a CdZr(AsO4)2(100) slab in I-4m2 was studied in HSE06, as a correction to r2SCAN+rVV10, where its surface HSE06 ionization potential equals 8.87 eV and its surface HSE06 electron affinity equals 3.65 eV.